Calculated properties

PBE gives K2YTe2F (Cmmm) a unit cell volume of 383.5 Å³ and a number of atoms in the cell of 12.
LDA gives TiSe (titanium monoselenide) (P-6m2) a cell volume (Z = 1) of 32.15 Å³.